Simulation summary

[HSE06+D3] ThGeTe4 (space group Cmc21): V/N = 30.8 Å³/atom
[MACE-MPA-0 (machine-learned potential)] cubic rhenium trioxide (space group Pm-3m) (remark: without LO-TO splitting): highest Γ-point phonon frequency = 697 cm^-1